{"compound": "SrCuAu4Ga2", "space_group": "R-3m, No. 166", "method": "r2SCAN", "absorptive part of the interband relative permittivity at 3 eV": 7.9, "absorptive part of the interband relative permittivity at 5 eV": 4.7}
{"compound": "LaOSe", "space_group": "I4_1/acd, No. 142", "system": "temperature: 300", "method": "r2SCAN", "lattice contribution to the thermal conductivity at room temperature, maximized over direction (Boltzmann equation, r2SCAN functional) [W/m·K]": 3.06, "Tr(κL)/3 of the isotopically pure material at room temperature (BTE, r2SCAN functional) [W/m·K]": 2.57, "four-phonon contribution to the total scattering rate of heat-carrying phonons at room temperature (BTE, r2SCAN) [%]": 10.7, "thermal-conductivity-weighted median phonon mean free path at room temperature from r2SCAN BTE calculations [nm]": 6.5, "κ_lat along the a axis at room temperature from the phonon Boltzmann equation in r2SCAN [W/m·K]": 3.06, "phonon thermal conductivity along b at room temperature from r²SCAN Boltzmann transport calculations [W/m·K]": 3.06}
{"compound": "D019 Mn3Ga", "space_group": "P6_3/mmc, No. 194", "method": "r2SCAN", "total magnetic moment per atom [μB/atom]": 0.96, "observed": "saturation moment per atom = 0.015 μB (Ni3Sn type (D0_19), 0 K, from saturation magnetization)"}
{"compound": "(100) BaMg2O3 surface", "space_group": "Immm, No. 71", "system": "3.5 Å film", "method": "HISS", "calculated lowest direct band-gap energy E_dir [eV]": 4.124}
{"compound": "tristrontium tungstate (Sr3WO6)", "space_group": "C2/m, No. 12", "system": "conduction-band electrons", "method": "r2SCAN + spin-orbit coupling", "highest power factor normalised by the relaxation time at room temperature [×10¹⁰ W/(m K² s)]": 13, "highest power factor normalised by the relaxation time at 600 K [×10¹⁰ W/(m K² s)]": 30, "highest power factor normalised by the relaxation time at 900 K [×10¹⁰ W/(m K² s)]": 38}
{"compound": "Rb3MgAu10", "space_group": "Cmmm, No. 65", "method": "r2SCAN", "volume [Å³ per atom]": 24.6}
{"compound": "La2Rh4AgSb3", "space_group": "P-4m2, No. 115", "system": "point defect La(Rh)⁰ (site 2 of 3), 30-atom cell", "method": "HSE06", "remark": "doubtful: the average over energy may be far from the value at the Fermi level itself, and can even change the other way", "D(E) averaged from about 0.4 eV below to about 0.4 eV above EF [states/eV per atom]": 0.396}
{"compound": "calcium metagermanate wollastonite", "space_group": "P-1, No. 2", "system": "point defect Sb(Ge), site 2i at 0.23 0.11 0.32", "method": "r2SCAN with HSE06 band edges", "PL FWHM (300 K, hole capture, initial charge 0) [eV]": 0.79}
{"compound": "Cs3Li2NpBr9", "space_group": "P-3m1, No. 164", "method": "r2SCAN+rVV10", "E above hull [meV/atom]": 17, "cohesive energy [eV/atom]": 3.47, "calculated density [g/cm³]": 4.56, "heat of formation with spin-orbit effects included [eV/atom]": -1.881}
{"compound": "Rb3WF8", "space_group": "Cmc2_1, No. 36", "method": "r2SCAN+U", "Rb 4p orbital occupancy per atom": 6.0, "DOS-weighted average of E − E_VBM over occupied Rb 4p states [eV]": -9.19, "W 5d orbital occupancy per atom": 2.9, "DOS-weighted average of E − E_VBM over occupied W 5d states [eV]": -5.65, "F 2p orbital occupancy per atom": 5.6, "DOS-weighted average of E − E_VBM over occupied F 2p states [eV]": -4.41}
{"compound": "Na3MnTi2S6", "space_group": "P-1, No. 2", "method": "r2SCAN", "volume [Å³ per atom]": 18.7}
{"compound": "MgCd2Se2S", "space_group": "Cmc2_1, No. 36", "system": "conduction-band electrons", "method": "r2SCAN + spin-orbit coupling", "S (600 K, doping 1e+18 cm⁻³) [uV/K]": -365, "S (600 K, doping 1e+19 cm⁻³) [uV/K]": -179, "S (600 K, doping 1e+20 cm⁻³) [uV/K]": -56}
{"compound": "LuV2O6", "space_group": "C2/m", "method": "HSE06", "E_f [eV/atom]": -2.84}
{"compound": "Hf3InGaN2", "space_group": "P2/m", "system": "(001) surface", "method": "r2SCAN", "r2SCAN E_ads(H2O, molecular) [eV]": -0.36}
{"compound": "Tl2CdSnTe4", "space_group": "I-42m", "method": "r2SCAN", "remark": "signs depend on the cell's orientation", "second-harmonic generation coefficient d14 [pm/V]": -84.5}
{"compound": "NiPd electrode on a-ZrO2", "method": "r2SCAN", "remark": "a learned potential made the glass; this method failed a lab check: effective work function on HfO₂", "effective workfunction Φ_eff [eV]": 4.62}
{"compound": "CsPbInBr4", "space_group": "I4mm", "method": "r2SCAN+rVV10", "electric field gradient Vzz at In [×10²¹ V/m²]": -12.7, "(Vxx − Vyy)/Vzz at the In site": 0.00, "In NQCC (absolute value) [MHz]": 238, "max. NQR freq. (In) [MHz]": 39.6}
{"compound": "Y2NiPdGa4", "space_group": "Amm2", "method": "r2SCAN", "real part ε1 of the complex permittivity for 633 nm light": -1.9, "imaginary dielectric function ε2(633 nm)": 20}
{"compound": "Na5Ga2", "space_group": "R-3m", "method": "r2SCAN", "E_f [eV/atom]": -0.03}
{"compound": "LaRhGeN", "space_group": "P4/nmm", "method": "r2SCAN", "La 5d orbital occupancy per atom": 1.6, "centroid of the occupied La 5d PDOS (EF = 0) [eV]": -3.22, "La 4f orbital occupancy per atom": 0.2, "centroid of the occupied La 4f PDOS (EF = 0) [eV]": -2.42, "Rh 4d orbital occupancy per atom": 8.4, "centroid of the occupied Rh 4d PDOS (EF = 0) [eV]": -2.86}
{"compound": "Zn6Ga5", "space_group": "C2/m, No. 12", "method": "r2SCAN", "resistivity × MFP, worst axis [×10⁻¹⁶ Ω m²]": 13.2}
{"compound": "NaCuPtO4", "space_group": "Imma", "method": "r2SCAN shifted to the HSE06 gap", "calculated onset energy in excess of the band gap Eg [eV]": 0.06, "photon energy hν at the 10 per micron onset of direct absorption [eV]": 2.67, "direct optical absorption coefficient α at λ = 589 nm [per μm]": 1.7, "ideal solar cell efficiency for a 0.5 μm thick absorber with direct absorption only [%]": 18.5}
{"compound": "Ca2LaPt2", "space_group": "P2_1/m, No. 11", "method": "r2SCAN", "volume [Å³ per atom]": 27.9}
{"compound": "InAl3As4", "space_group": "P3m1, No. 156", "method": "rev-vdW-DF2", "E_f [eV/atom]": -0.42}
{"compound": "Y3CuGeS7", "space_group": "P63", "system": "electrons", "method": "r2SCAN + spin-orbit coupling", "S (600 K, doping 1e+18 cm⁻³) [uV/K]": -659, "S (600 K, doping 1e+19 cm⁻³) [uV/K]": -462, "S (600 K, doping 1e+20 cm⁻³) [uV/K]": -272, "S (600 K, doping 1e+21 cm⁻³) [uV/K]": -104}
{"compound": "LuAuSi", "space_group": "P-6m2", "method": "r2SCAN", "CIE 1976 lightness": 81, "CIELAB a*": -4, "color parameter b*": 7, "CIELAB chroma C*": 8}
{"compound": "MnAlSn", "space_group": "Pnma, No. 62", "method": "PBEsol", "remark": "without LO-TO splitting", "highest optical phonon frequency at Γ [cm^-1]": 375}
{"compound": "YNb2O5N", "space_group": "P1, No. 1", "method": "r2SCAN", "N 2p orbital occupancy per atom": 4.0, "DOS-weighted average of E − E_VBM over occupied N 2p states [eV]": -1.79}
{"compound": "SrCa2Te3", "space_group": "Immm, No. 71", "system": "point defect La(Sr), in the growth that favours it most", "method": "r2SCAN+rVV10 with HSE06 band edges", "remark": "further charges may be stable", "midgap formation energy [eV]": -0.56}
{"compound": "Al2CS", "space_group": "I-42d", "method": "HSE06", "electron band mass [m₀]": 0.31}
{"compound": "Ta3Ir", "space_group": "Pm-3n, No. 223", "method": "r2SCAN", "e-ph coupling constant": 0.215, "electron mean free path (EMFP) at room temperature [nm]": 11.89}
{"compound": "MgSiB", "space_group": "R3m, No. 160", "method": "r2SCAN", "absorption cross section per unit volume of a small sphere in water from 400 to 700 nm [μm²/μm³]": 16, "absorption cross section per unit volume of a small sphere in water from 700 to 1350 nm [μm²/μm³]": 15}